First-principles data

[r2SCAN+rVV10+SOC] monoclinic ZrSi₂ (C2/c), indium incorporated on the silicon sublattice (next to 4 Si and 4 Zr), 1 out of 20: electronic DOS in a window of about ±0.4 eV centered on the Fermi energy = 0.206 states/eV per atom
[HSE06] triclinic Ti₃Se₅ (P1̄): electronic DOS in a window of about ±0.4 eV centered on the Fermi energy = 0.389 states/eV per atom
[LDA] trigonal SnTeSe (P3m1), superlattice with 3/3 periodicity: electronic DOS in a window of about ±0.4 eV centered on the Fermi energy = 0.483 states/eV per atom
[PBEsol] orthorhombic Ru₃PtAl₄ (Pmmm), germanium incorporated on the aluminum sublattice (next to 6 Al, 2 Pt and 6 Ru), 1 out of 16: electronic DOS in a window of about ±0.4 eV centered on the Fermi energy = 0.479 states/eV per atom
[N12] orthorhombic Ti₃S (Cmcm): electronic DOS in a window of about ±0.4 eV centered on the Fermi energy = 0.909 states/eV per atom
[HSE06] monoclinic WSnS₄ (Cm): electronic DOS in a window of about ±0.4 eV centered on the Fermi energy = 0.201 states/eV per atom
[optB88-vdW] orthorhombic ordered Sr₀.₅Ca₀.₅AuIn₄ (Pmm2): electronic DOS in a window of about ±0.4 eV centered on the Fermi energy = 0.427 states/eV per atom
[r2SCAN-L] rhombohedral W₆Ni₇ (R3̄m), +1.5% (0001) biaxial strain, out-of-plane dimension fixed: electronic DOS in a window of about ±0.4 eV centered on the Fermi energy = 1.117 states/eV per atom
[r2SCAN] LaYRh4Si4 (Cmmm): electronic DOS in a window of about ±0.4 eV centered on the Fermi energy = 0.447 states/eV per atom
[r2SCAN] tetragonal ordered Mg₀.₅Cd₀.₅Te₀.₅Se₀.₅ (P4/mmm), superlattice with 3/3 periodicity: electronic DOS in a window of about ±0.4 eV centered on the Fermi energy = 0.111 states/eV per atom
[optB88-vdW] tetragonal Ta₂VCu (P4₂/mmc): electronic DOS in a window of about ±0.4 eV centered on the Fermi energy = 1.207 states/eV per atom, spin polarization near the Fermi level = 4.72 %, largest atomic spin magnetic moment = 0.482 μB
[r2SCAN] tetragonal CuMn₄GaSe₈ (I4̄m2), neutral interstitial nitrogen atom, cell size N_atoms = 28: electronic DOS in a window of about ±0.4 eV centered on the Fermi energy = 0.336 states/eV per atom, spin polarization near the Fermi level = 95.70 %, total spin magnetic moment of the cell = 31 μB, largest atomic spin magnetic moment = 4.133 μB